We ran GFN1-xTB (tight binding) on Zr2Pt3Se10 (#164) (remark: doubtful: it relaxed to a cell whose proportions differ from the given one's by over 8%) and found that its volume of the conventional unit cell (Z = 1) is 310.4 Å³ and its volume per atom is 20.69 Å³.